With HSE06+SOC, we obtain for electrons in LiMo₂O₅(AsO₄) (Pmmn) a S (300 K, doping 1e+18 cm⁻³) of -666 μV K⁻¹, a S (300 K, doping 1e+19 cm⁻³) of -468 μV K⁻¹, a S (300 K, doping 1e+20 cm⁻³) of -270 μV K⁻¹ and a S (300 K, doping 1e+21 cm⁻³) of -91 μV K⁻¹.
With HSE06+SOC, we obtain for electrons in ZrS2 (P63mc) a S (300 K, doping 1e+18 cm⁻³) of -658 μV K⁻¹, a S (300 K, doping 1e+19 cm⁻³) of -460 μV K⁻¹, a S (300 K, doping 1e+20 cm⁻³) of -267 μV K⁻¹ and a S (300 K, doping 1e+21 cm⁻³) of -96 μV K⁻¹.
With HSE06+SOC, we obtain for electrons in Sr₄Zr₃O₁₀ (I4/mmm) a S (300 K, doping 1e+18 cm⁻³) of -467 μV K⁻¹, a S (300 K, doping 1e+19 cm⁻³) of -271 μV K⁻¹, a S (300 K, doping 1e+20 cm⁻³) of -104 μV K⁻¹ and a S (300 K, doping 1e+21 cm⁻³) of -33 μV K⁻¹.
With r²SCAN+SOC, we obtain for holes in Ag₅BiSe₄ (Immm) (remark: The undoped crystal's own electrons and holes change the coefficient by 10 μV/K or more up to 10¹⁹ per cm³ at 300 K, up to 10²⁰ at 600 K and up to 10²⁰ at 900 K, and the second set's often at heavier doping and lower temperature too. Those values, of which some even have their sign reversed, hang on the gap, and on giving electrons and holes the same relaxation time. r2SCAN usually makes a gap too narrow. HSE06 gives these bands a gap of 0.43 eV) a S (300 K, doping 1e+18 cm⁻³) of 7 μV K⁻¹, a S (300 K, doping 1e+19 cm⁻³) of 161 μV K⁻¹, a S (300 K, doping 1e+20 cm⁻³) of 156 μV K⁻¹ and a S (300 K, doping 1e+21 cm⁻³) of 32 μV K⁻¹.